Simulation summary

LDA (VWN) predicts that CrRh$_2$Pb in I4/mmm (under biaxial strain of +2% in the (001) plane, other dimensions fixed) has a magnetic moment of 0.00 μB/atom. r²SCAN predicts that CuAlO$_2$ in I-4m2 has a magnetic moment of 0.00 μB/atom.